{"formula": "rhombohedral Zn₄Hg₂MgO₇", "sg": "R3m", "xc": "r2SCAN meta-GGA", "volume [Å³/atom]": 13.1}
{"formula": "rhombohedral WNbS₄", "sg": "R3̄m", "case": "1:1 superlattice", "xc": "RPA@r2SCAN", "enthalpy of formation [eV atom⁻¹]": -0.91}
{"formula": "cubic In₂ScLa", "sg": "Fm3̄m", "xc": "r2SCAN meta-GGA", "R at λ = 450 nm [%]": 62, "R at λ = 550 nm [%]": 54, "R at λ = 633 nm [%]": 59, "R at λ = 650 nm [%]": 60}
{"formula": "orthorhombic Zr₂LiN₃", "sg": "Immm", "xc": "r2SCAN meta-GGA", "energy above the hull (EAH) [meV atom⁻¹]": 0.0, "cohesive energy [eV atom⁻¹]": 6.26, "mass per unit volume [g/cm^3]": 5.47}
{"formula": "YPt2In", "sg": "Amm2", "xc": "r2SCAN meta-GGA", "dip position in the reflection spectrum [nm]": 490, "R at the reflectance dip [%]": 46}
{"formula": "β-MoSi2", "sg": "P6222", "case": "electrons", "xc": "r2SCAN with spin–orbit coupling", "remark": "The undoped crystal's own electrons and holes change the coefficient by 10 μV/K or more up to 10¹⁹ per cm³ at 300 K, up to 10²⁰ at 600 K and up to 10²⁰ at 900 K, and the second set's often at heavier doping and lower temperature too. Those values, of which some even have their sign reversed, hang on the gap, and on giving electrons and holes the same relaxation time. HSE06 gives these bands a gap of 0.54 eV", "Seebeck coefficient at 600 K and a carrier concentration of 1e+18 cm⁻³ [μV K⁻¹]": -6, "Seebeck coefficient at 600 K and a carrier concentration of 1e+19 cm⁻³ [μV K⁻¹]": -76, "Seebeck coefficient at 600 K and a carrier concentration of 1e+20 cm⁻³ [μV K⁻¹]": -172, "Seebeck coefficient at 600 K and a carrier concentration of 1e+21 cm⁻³ [μV K⁻¹]": -63}
{"formula": "orthorhombic CuCa₂N", "sg": "Cmcm", "xc": "r2SCAN meta-GGA", "Im ε_inter at ħω = 3 eV": 6.2, "Im ε_inter at ħω = 5 eV": 3.6}
{"formula": "La2Mg16Sn", "sg": "R3m", "xc": "r2SCAN meta-GGA", "elastic tensor component C11 [GPa]": 83.9, "elastic tensor component C12 [GPa]": 21.0, "elastic tensor component C13 [GPa]": 15.7, "elastic tensor component C33 [GPa]": 95.2, "elastic tensor component C44 [GPa]": 32.3, "elastic tensor component C14 [GPa]": -1.0}